{"formula": "CuTlTe2", "sg": "I-42d", "xc": "PBEsol", "volume of the conventional unit cell [Å³]": 491.6, "number of atoms in the cell": 16, "volume per atom [Å³]": 30.73}
{"formula": "2-MnP₄", "sg": "P1̄, No. 2", "xc": "r2SCAN+rVV10", "volume of the conventional unit cell [Å³]": 144.0, "number of atoms in the cell": 10}
{"formula": "MgAu₂Ga", "sg": "P6₃/mmc, No. 194", "xc": "PET-OMat-S (machine-learned potential)", "volume of the conventional unit cell [Å³]": 149.3, "number of formula units Z": 2}
{"formula": "In2GaP2As", "sg": "I-4m2", "xc": "PBEsol", "volume of the conventional unit cell (12 atoms) [Å³]": 292.8}
{"formula": "Sr₂TaO₄", "sg": "I4/mmm, No. 139", "xc": "r2SCAN", "volume of the conventional unit cell (14 atoms) [Å³]": 203.8}
{"formula": "ScInSi2O7", "sg": "C2", "xc": "r2SCAN+rVV10", "volume of the conventional unit cell (22 atoms) [Å³]": 257.8}
{"formula": "BaCeNi₂N₂", "sg": "Pmn2₁, No. 31", "xc": "r2SCAN", "volume of the conventional unit cell (Z = 2) [Å³]": 209.2, "volume per atom [Å³]": 17.43}
{"formula": "ScInN2", "sg": "P4/nmm", "xc": "PET-OMAD-S (machine-learned potential)", "volume of the conventional unit cell [Å³]": 94.98, "number of formula units Z": 2, "volume per atom [Å³]": 11.87}
{"formula": "CaNiIn₂O₅", "sg": "Pmc2₁, No. 26", "xc": "r2SCAN+U", "volume of the conventional unit cell (72 atoms) [Å³]": 863.3}
{"formula": "CsGeN", "sg": "P4/nmm, No. 129", "xc": "r2SCAN", "volume of the conventional unit cell [Å³]": 201.8, "number of atoms in the cell": 6}
{"formula": "ZrSi₂", "sg": "Fm3̄m, No. 225", "xc": "PET-OMat-S (machine-learned potential)", "volume of the conventional unit cell (Z = 4) [Å³]": 247.4, "volume per atom [Å³]": 20.61}
{"formula": "C15 HfW₂", "xc": "PBE", "volume of the conventional unit cell (Z = 8) [Å³]": 442.1, "volume per atom [Å³]": 18.42}
{"formula": "Ga₄PAsSb₂", "sg": "I4̄, No. 82", "xc": "LDA", "volume of the conventional unit cell [Å³]": 385.6, "number of formula units Z": 2, "volume per atom [Å³]": 24.10}
{"formula": "Cu3Au-type Pt₃Pb", "xc": "vdW-DF", "volume of the conventional unit cell [Å³]": 75.51, "number of formula units Z": 1}
{"formula": "Ta₂H", "sg": "I4₁/amd, No. 141", "xc": "r2SCAN", "volume of the conventional unit cell [Å³]": 304.3, "number of formula units Z": 8, "volume per atom [Å³]": 12.68}
{"formula": "CaMg₃O₄", "sg": "Pm3̄m, No. 221", "xc": "r2SCAN", "volume of the conventional unit cell (Z = 1) [Å³]": 85.28}
{"formula": "Ca2Zn2I", "sg": "P63/mmc", "xc": "r2SCAN+rVV10", "volume of the conventional unit cell (10 atoms) [Å³]": 271.3}
{"formula": "Pr₂NiTiO₆", "sg": "P2₁/c, No. 14", "xc": "r2SCAN+U", "volume of the conventional unit cell [Å³]": 241.0, "number of formula units Z": 2}
{"formula": "Cs2RbHgF5", "sg": "Pmm2", "xc": "r2SCAN", "volume of the conventional unit cell [Å³]": 209.2, "number of atoms in the cell": 9}
{"formula": "MnPtCu₂", "sg": "I4/mmm, No. 139", "xc": "r2SCAN", "volume of the conventional unit cell [Å³]": 105.8, "number of atoms in the cell": 8}
{"formula": "Sc₈MgZn₃Ga₄", "sg": "Pm3̄m, No. 221", "xc": "r2SCAN", "volume of the conventional unit cell [Å³]": 302.9, "number of formula units Z": 1, "volume per atom [Å³]": 18.93}
{"formula": "NbWMoSe₆", "sg": "Cm, No. 8", "xc": "rVV10", "volume of the conventional unit cell (18 atoms) [Å³]": 390.7}
{"formula": "PbGe2O6", "sg": "C2/m", "xc": "r2SCAN", "volume of the conventional unit cell [Å³]": 203.2, "number of atoms in the cell": 18}
{"formula": "A15 V₃Sn", "sg": "Pm3̄n, No. 223", "xc": "PBEsol", "volume of the conventional unit cell [Å³]": 118.2, "number of formula units Z": 2}